Computed values

Q: What does DFT-HSE06 give for MnCr3O8 (#8)?
A: The volume of the conventional unit cell (24 atoms) is 258.1 Å³.

Task: estimate the PET-OMat-S (machine-learned potential) result for AlBNP (#160).
Answer: unit cell volume (hexagonal axes, Z = 3) 139.6 Å³

Q: What does DFT-r2SCAN give for B11 TiAu (P4/nmm)?
A: The cell volume is 67.32 Å³ and the number of atoms in the cell is 4.

Task: estimate the DFT-PBEsol result for ZnAg2Ca2Sr (#12).
Answer: conventional cell volume (24 atoms) 609.5 Å³

Task: estimate the DFT-HSE06 result for Ga3BAsSb2P (#6).
Answer: cell volume V 177.7 Å³ and number of formula units Z 1

Q: What does DFT-r2SCAN give for K3SbO4 (#44)?
A: The unit cell volume is 362.8 Å³ and the number of formula units Z is 2.

Task: estimate the SevenNet-l3i5 (machine-learned potential) result for Ti3ZrO8 (#1).
Answer: volume of the conventional unit cell 150.8 Å³ and number of formula units Z 1

Task: estimate the r2SCAN+D3(BJ)-ATM result for barium aluminum tantalate (#225).
Answer: volume of the conventional unit cell 504.1 Å³ and number of atoms in the cell 40

Q: What does DFT-PBEsol give for Ni5B2 (#15)?
A: The unit cell volume (Z = 4) is 251.7 Å³ and the volume per atom is 8.990 Å³.

Q: What does r2SCAN+rVV10 give for Mn3SiSe5 (#14)?
A: The unit cell volume (Z = 4) is 825.5 Å³.

Task: estimate the BEEF-vdW result for IrCo5Al6 (Cmmm).
Answer: unit cell volume (Z = 2) 289.4 Å³ and volume per atom 12.06 Å³

Q: What does DFT-r2SCAN give for InSiS3 (P-31m)?
A: The volume of the unit cell (10 atoms) is 229.4 Å³.

Task: estimate the PET-OMat-S (machine-learned potential) result for hcp ruthenium.
Answer: unit-cell volume (2 atoms) 27.54 Å³

Q: What does DFT-r2SCAN give for TlCsO2 (#166)?
A: The unit cell volume (hexagonal axes, 12 atoms) is 371.6 Å³.

Q: What does DFT-r2SCAN give for Li2MgTi3O8 (R3m)?
A: The unit cell volume (hexagonal axes) is 437.2 Å³ and the number of atoms in the cell is 42.

Task: estimate the DFT-r2SCAN result for OsK2I6 (#14).
Answer: cell volume 713.3 Å³ and number of formula units Z 2

Q: What does r2SCAN+U give for Ba2NdUO6 (C2/m)?
A: The unit cell volume (Z = 2) is 346.4 Å³.

Q: What does DFT-PBE give for CeOs2Ir2B4 (P-4)?
A: The volume of the unit cell is 232.4 Å³ and the number of atoms in the cell is 18.

Task: estimate the DFT-r2SCAN result for Zn2Cd2PSeSBr (#17).
Answer: volume of the unit cell (Z = 2) 400.0 Å³ and volume per atom 25.00 Å³

Q: What does CHGNet 0.3.0 (machine-learned potential) give for TlHoS2 (#166) (remark: not the ground state)?
A: The conventional cell volume (hexagonal axes) is 317.6 Å³ and the number of atoms in the cell is 12.

Task: estimate the SCAN result for SnAu2BaTe4 (#23).
Answer: volume of the unit cell (16 atoms) 559.5 Å³ and volume per atom 34.97 Å³

Q: What does DFT-PBE give for TiMoSi2 (Pmn21)?
A: The unit cell volume is 116.7 Å³ and the number of formula units Z is 2.

Task: estimate the DFT-r2SCAN result for Al3Ag2 (#12).
Answer: unit cell volume (Z = 2) 163.2 Å³

Q: What does rVV10 give for neon (#229) (remark: doubtful: two programs disagree under rVV10)?
A: The volume of the unit cell (2 atoms) is 36.69 Å³.

Task: estimate the DFT-r2SCAN result for In2BN3 (#186).
Answer: cell volume (Z = 2) 149.2 Å³ and volume per atom 12.43 Å³

Q: What does DFT-PBEsol give for CsRh4GeSiAs (Pmmm)?
A: The unit cell volume (Z = 6) is 961.0 Å³.

Q: What does DFT-r2SCAN give for Rh5BaAs3 (#63)?
A: The unit-cell volume (Z = 4) is 640.8 Å³.

Q: What does DFT-r2SCAN give for Ni4Fe (#87)?
A: The cell volume V (Z = 2) is 107.8 Å³ and the volume per atom is 10.78 Å³.

Task: estimate the PET-OMat-S (machine-learned potential) result for MoHfCN (#156).
Answer: unit cell volume (Z = 1) 43.88 Å³

Q: What does r2SCAN+rVV10 give for Be4P2Te (#119)?
A: The conventional cell volume is 217.4 Å³ and the number of formula units Z is 2.

Task: estimate the DFT-PBE result for Ni8BaP4 (#87).
Answer: unit cell volume 356.7 Å³ and number of formula units Z 2

Task: estimate the DFT-HSE06 result for InVSbF6 (#143) (remark: doubtful: it relaxed to a cell whose proportions differ from the given one's by over 8%).
Answer: unit-cell volume 183.3 Å³, number of formula units Z 1 and volume per atom 20.37 Å³